Calculated properties

- Cs2KIrBr6 (Fm-3m): DFT (PBEsol) harmonic average of the effective mass of holes over crystal directions 2.484 m0, Voigt–Reuss–Hill shear modulus 7.96 GPa, polycrystalline Young's modulus (Hill) 20.80 GPa, elastic stiffness constant C$_{11}$ 41.82 GPa, elastic stiffness constant C$_{12}$ 6.03 GPa, elastic stiffness constant C$_{44}$ 4.30 GPa